First-principles data

We ran r2SCAN with HSE06 band edges on the N(O) defect in cubic scandium oxide (Ia-3, #206) (remark: further charges may be stable) and found that its transition level below conduction band (+3/+2) is 4.70 eV, its transition level above valence band (+2/0) is 1.64 eV, its transition level below conduction band (+2/0) is 4.06 eV, its transition level above valence band (0/-1) is 2.15 eV and its transition level below conduction band (0/-1) is 3.54 eV.

When the V(N) defect in γ-silicon nitride (Fd-3m, #227) is calculated with DD-RSH-CAM, the transition level below conduction band (0/-1) is 0.47 eV.

We ran r2SCAN with HSE06 band edges on the Ca(V) defect in monoclinic calcium pyrovanadate (C2/m, #12) and found that its transition level below conduction band (+3/+2) is 4.23 eV, its transition level above valence band (+2/+1) is 1.39 eV, its transition level below conduction band (+2/+1) is 3.39 eV, its transition level above valence band (-2/-3) is 3.17 eV and its transition level below conduction band (-2/-3) is 1.60 eV.